DFT results

1. strontium thiocyanate in C2/c, Cl on the S site: r²SCAN with HSE06 band edges E_ZPL (electron capture, initial charge +1) 3.10 eV, classical nonradiative multiphonon (NMP) barrier for electron capture in charge state +1 0.04 eV
2. Ca₂IrCdN in P4/mmm: r2SCAN D(EF) with spin-orbit interaction 0.25 per eV per atom
3. Ho2Be2SiO7 in P-421m, electrons: r²SCAN + SOC Seebeck coefficient α for a doping density of 1e+18/cm³ at 900 K -573 μV K⁻¹, Seebeck coefficient α for a doping density of 1e+19/cm³ at 900 K -376 μV K⁻¹, Seebeck coefficient α for a doping density of 1e+20/cm³ at 900 K -189 μV K⁻¹, Seebeck coefficient α for a doping density of 1e+21/cm³ at 900 K -62 μV K⁻¹
4. Cu₂MgMn₄(PO₄)₆ in C2: r²SCAN+U ΔE_hull 110 meV/atom, theoretical density 3.42 g/cm^3
5. PtP₂O₆ in Pmna, hole carriers: r²SCAN + SOC (remark: The holes are so heavy that they may hop rather than move in bands, which the calculation assumes) Seebeck coefficient α for a doping density of 1e+18/cm³ at 900 K 834 μV K⁻¹, Seebeck coefficient α for a doping density of 1e+19/cm³ at 900 K 635 μV K⁻¹, Seebeck coefficient α for a doping density of 1e+20/cm³ at 900 K 437 μV K⁻¹, Seebeck coefficient α for a doping density of 1e+21/cm³ at 900 K 237 μV K⁻¹
6. C₁₂H₈BrFO in Cc: r²SCAN+rVV10 11 component of the elastic stiffness tensor in Voigt notation 14.9 GPa, 12 component of the elastic stiffness tensor in Voigt notation 11.4 GPa, 13 component of the elastic stiffness tensor in Voigt notation 9.4 GPa, 22 component of the elastic stiffness tensor in Voigt notation 19.5 GPa, 23 component of the elastic stiffness tensor in Voigt notation 8.1 GPa, 33 component of the elastic stiffness tensor in Voigt notation 16.5 GPa
7. Cu3Au3Zn2 in Immm: r2SCAN reflectance at 450 nm 52 %, reflectance at 550 nm 71 %, reflectance at 633 nm 87 %, reflectance at 650 nm 88 %
8. SrYb₂O₄ in Pnma: r²SCAN shifted to the HSE06 gap direct-transition absorption onset at α = 1 × 10⁴ cm⁻¹ 4.71 eV, computed offset of the absorption onset above the band gap 0.17 eV, direct-transition absorption onset at α = 10 × 10⁴ cm⁻¹ 4.93 eV, optical absorption coefficient for vertical transitions at a wavelength of 589 nm 0.00 per μm, ideal PCE at 0.5 μm absorber thickness (direct transitions only) 0.0 %